Computed values

At the r²SCAN level, Mg$_{9}$Sr$_{8}$Na$_{7}$ (No. 164) shows a shear modulus G of 10 GPa and a Young's modulus of 26 GPa.
At the HSE06 level, InMgSm (No. 189) shows an intrinsic S at T = 300 K (DOS scattering model) of 8 uV/K, an intrinsic S at T = 600 K (DOS scattering model) of 11 uV/K and an intrinsic S at T = 900 K (DOS scattering model) of 11 uV/K.
At the r²SCAN level, a-Ta$_{68}$B$_{32}$ (remark: a learned potential made the glass) shows a Kubo-Greenwood dc resistivity at T = 300 K of 181 μΩ·cm.
According to r²SCAN, WZrLi$_{2}$O$_{6}$ (No. 146) has a formation enthalpy of -2.77 eV per atom.
At the r²SCAN level, Y6MgRu2 (Immm) shows an atomic volume of 26.6 Å³ per atom.
At the r²SCAN level, the (112) PdCo$_{2}$Mn$_{2}$Sb$_{2}$ surface (No. 115) (slab: large) shows an O adsorption energy (r2SCAN) of -0.62 eV.
According to r²SCAN, In$_{2}$Au$_{2}$Ni$_{3}$ (No. 166) has a 5p orbital population per In atom (occupied states) of 2.4 and a band center ε_5p − E$_{F}$ of occupied In states of -3.87 eV.
According to r²SCAN, Ti$_{4}$CaS$_{8}$ (No. 166) has a magnetisation μ$_{0M}$ of 0.065 T and a spin polarisation at the Fermi level of 40 %.